{"formula": "PuIn2", "sg": "Fd-3m", "xc": "WC", "magnetization M [μB/atom]": 1.96}
{"formula": "In4Al3Sb7", "sg": "R3m", "xc": "HSE06 hybrid DFT", "calculated smallest direct gap [eV]": 0.878}
{"formula": "CaYAg", "sg": "I4mm", "xc": "r2SCAN meta-GGA", "mean atoms-in-molecules (AIM) charge on Ca [e]": 1.22, "mean atoms-in-molecules (AIM) charge on Y [e]": 0.72, "mean atoms-in-molecules (AIM) charge on Ag [e]": -1.94}
{"formula": "m-ZrO2", "case": "O-site C paired with Zr-site Sc", "xc": "HSE06 hybrid DFT", "binding energy E_b (energy cost of separating the pair) for (C(O)–Sc(Zr)) (q = +1) formed from C(O) (q = +2) + Sc(Zr) (q = -1) [eV]": 0.89, "binding energy E_b (energy cost of separating the pair) for (C(O)–Sc(Zr)) (q = -3) formed from C(O) (q = -2) + Sc(Zr) (q = -1) [eV]": -0.67}
{"formula": "Ag2HgSnSe3S", "sg": "Cm", "xc": "r2SCAN+SOC", "remark": "The undoped crystal's own electrons and holes change the coefficient by 10 μV/K or more up to 10¹⁸ per cm³ at 300 K, up to 10¹⁹ at 600 K and up to 10²⁰ at 900 K, and the second set's often at heavier doping and lower temperature too. Those values, of which some even have their sign reversed, hang on the gap, and on giving electrons and holes the same relaxation time. r2SCAN usually makes a gap too narrow. HSE06 gives these bands a gap of 0.57 eV", "intrinsic Seebeck coefficient along the least conductive principal axis at 300 K [μV K⁻¹]": -165, "intrinsic Seebeck coefficient along the least conductive principal axis at 600 K [μV K⁻¹]": -96, "intrinsic Seebeck coefficient along the least conductive principal axis at 900 K [μV K⁻¹]": -77}
{"formula": "BaScSiF", "sg": "P4/nmm", "xc": "SCAN+rVV10", "calculated smallest direct gap [eV]": 0.882}
{"formula": "Cs2BaP2O6", "sg": "R-3m", "xc": "r2SCAN meta-GGA", "bulk-to-shear modulus ratio": 2.78, "speed of longitudinal sound waves [km/s]": 4.36, "shear wave velocity [km/s]": 2.15, "mean sound speed [km/s]": 2.42, "Debye temperature [K]": 269, "κ_min [W m⁻¹ K⁻¹]": 0.67}
{"formula": "PaSeSBr", "sg": "P3m1", "xc": "r2SCAN+rVV10", "EFG V_zz (Pa) [×10²¹ V/m²]": 21.8, "Pa-site field-gradient asymmetry parameter": 0.00, "EFG V_zz (Se) [×10²¹ V/m²]": 4.25, "Se-site field-gradient asymmetry parameter": 0.00, "EFG V_zz (S) [×10²¹ V/m²]": -0.91, "S-site field-gradient asymmetry parameter": 0.00}
{"formula": "CsCl-type TmCd", "sg": "Pm-3m", "xc": "r2SCAN meta-GGA", "plasma energy ħω_p [eV]": 4.8, "⟨v_F²⟩^(1/2) [×10⁶ m/s]": 0.58, "N_↑(E_F) + N_↓(E_F) [per eV per atom]": 0.66, "electron–phonon coupling constant λ": 0.34, "λ_tr": 0.41, "phonon energy at 50% of the integrated transport EPC strength λ_tr [meV]": 11}
{"formula": "amorphous Hf70Al30 oxide", "xc": "r2SCAN+rVV10", "remark": "a learned potential made the glass", "density (d) [g/cc]": 8.041, "tensile modulus [GPa]": 161.353, "mean coordination of the cations": 5.870, "bond length (mean) [Å]": 2.035, "ΔE_form [eV/atom]": -3.590}
{"formula": "Ge2STe3", "sg": "Cm", "xc": "r2SCAN+rVV10", "calculated band gap [eV]": 0.20}
{"formula": "C8H12N6NiO6", "sg": "P21/c", "xc": "r2SCAN+rVV10", "bulk elastic modulus [GPa]": 23}
{"formula": "johachidolite CaAlB3O7(110)", "case": "terminated by half a layer of BO over O", "xc": "r2SCAN meta-GGA", "calculated surface bandgap E_g [eV]": 5.08}
{"formula": "LaIrGe", "sg": "I41md", "xc": "r2SCAN meta-GGA", "highest phonon frequency ω_max [cm⁻¹]": 246, "phonon band center [cm⁻¹]": 121, "Debye temperature θ_D from the average phonon frequency [K]": 233, "widest phononic band gap [cm⁻¹]": 60, "vibrational energy at 0 K [meV per atom]": 22.6, "c_V(298 K) [J/(g K)]": 0.179}
{"formula": "Au2NaAg5", "sg": "Cmmm", "xc": "PET-MAD-S 1.6 (machine-learned potential)", "remark": "doubtful: the cell and its end members may not have kept one structure", "energy of mixing ΔE_mix (reference states: AuAg3 and AuNa3, both in space group I4/mmm) [meV per atom]": -15.03}
{"formula": "ZrSiO4", "sg": "I41/amd", "case": "Pt migration by the interstitial mechanism, zircon-type, charge 0", "xc": "r2SCAN meta-GGA", "migration barrier E_m in the [0 0 1] direction [eV]": 0.75, "upper bound to the energy barrier for migration in three dimensions [eV]": 2.66}
{"formula": "interface of InxGa1−xAs (x = 0.75) with In0.6875Ga0.3125As0.875P0.125, coherently strained to (001)-oriented InP", "xc": "HSE06+SOC", "conduction band offset E_c(In0.6875Ga0.3125As0.875P0.125) − E_c(In0.75Ga0.25As) [eV]": 0.074, "valence band offset E_v(In0.75Ga0.25As) − E_v(In0.6875Ga0.3125As0.875P0.125) [eV]": 0.072, "calculated energy gap of In0.75Ga0.25As [eV]": 0.448, "calculated energy gap of In0.6875Ga0.3125As0.875P0.125 [eV]": 0.594}
{"formula": "SrMg2Rh", "sg": "Cmcm", "xc": "r2SCAN meta-GGA", "remark": "metallic, and in good metals electrons carry most of the heat", "bulk-to-shear modulus ratio": 1.76, "speed of longitudinal sound waves [km/s]": 4.21, "shear wave velocity [km/s]": 2.39, "mean sound speed [km/s]": 2.66, "Debye temperature [K]": 273, "κ_min [W m⁻¹ K⁻¹]": 0.59}
{"formula": "Ba3W2O9", "sg": "R-3c", "xc": "r2SCAN meta-GGA", "static ε_r": 17.5}
{"formula": "Ni7GeP2", "sg": "I4/mmm", "xc": "r2SCAN meta-GGA", "imaginary part of the interband dielectric function at 3 eV": 8.0, "imaginary part of the interband dielectric function at 5 eV": 7.4}
{"formula": "K2Fe2O(BO3)2", "sg": "P321", "xc": "r2SCAN+U", "θ_CW [K]": -582}
{"formula": "Ni2MnSe4", "sg": "C2/m", "xc": "r2SCAN meta-GGA", "intraband plasma frequency [eV]": 2.40, "√⟨v_F²⟩ [×10⁵ m/s]": 2.89, "resistivity–mean free path product (ρλ) [×10⁻¹⁶ Ω m²]": 26.4, "ħω_p,min [eV]": 1.96, "ħω_p (max) [eV]": 2.72, "resistivity × MFP along the best axis [×10⁻¹⁶ Ω m²]": 20.5}
{"formula": "RhIrIn4", "sg": "P4/mmm", "xc": "r2SCAN meta-GGA", "Ir–In nearest-neighbor distance [Å]": 2.75, "Rh–In nearest-neighbor distance [Å]": 2.75}
{"formula": "Au2GaSb", "sg": "R3m", "xc": "r2SCAN meta-GGA", "atomic volume [Å^3/atom]": 21.3}
{"formula": "LiSH", "sg": "Pmc21", "xc": "r2SCAN meta-GGA", "energy above the convex hull [meV per atom]": 0.0, "E_coh [eV/atom]": 3.16, "theoretical density [g/cc]": 1.41, "experiment": "LiSH (P42/mmc): density = 1.38 g/cm³"}
{"formula": "LaNiO6Cl", "sg": "P312", "xc": "CHGNet 0.3.0 (machine-learned potential)", "remark": "not the ground state", "minimum optical phonon frequency ω_min at the Γ point (imaginary modes negative) [cm⁻¹]": 86.40}
{"formula": "SrCaAgSi3", "sg": "Fmmm", "xc": "r2SCAN meta-GGA", "ratio of absorption cross-section to particle volume for a small sphere suspended in water at wavelengths of 400 to 700 nm [μm²/μm³]": 10, "ratio of absorption cross-section to particle volume for a small sphere suspended in water at wavelengths of 700 to 1350 nm [μm²/μm³]": 5.7}
{"formula": "NiIrTaTe2", "sg": "P63mc", "xc": "r2SCAN+rVV10", "magnetization M [μB/atom]": 0.00}
{"formula": "AgZnGaTe3", "sg": "Cm", "xc": "r2SCAN meta-GGA", "maximum directional lattice thermal conductivity at 300 K from the Boltzmann transport equation with r2SCAN [W m⁻¹ K⁻¹]": 3.49, "lattice thermal conductivity enhancement on isotopic purification at 300 K (r2SCAN) [%]": 0.95}
{"formula": "zinc-blende GaAs", "sg": "F-43m", "case": "As-site S paired with As-site Se", "xc": "HSE06 hybrid DFT", "remark": "the host may rearrange around S_As–Se_As(0)", "net spin moment at charge 0 [μB]": 0}
{"formula": "KNO2", "sg": "P21/c", "xc": "r2SCAN shifted to the HSE06 gap", "refractive index extrapolated to infinite wavelength": 1.50, "ε_inf": 2.24, "n at 589 nm": 1.51, "Δn (long-wavelength limit)": 0.255, "birefringence at 589 nm": 0.273, "reciprocal dispersive power": 40, "experiment": "KNO2 (R-3m): refractive index = 1.466 (at 589 nm, in the basal plane)"}
{"formula": "arsenopyrite-type IrN2", "xc": "GW (G0W0 from r2SCAN)", "calculated minimum direct band gap [eV]": 1.45, "quasiparticle weight at the valence band maximum": 0.77, "quasiparticle weight at the conduction band minimum": 0.76, "calculated band gap in the presence of spin-orbit coupling [eV]": 0.87, "calculated direct band gap with SOC [eV]": 1.43}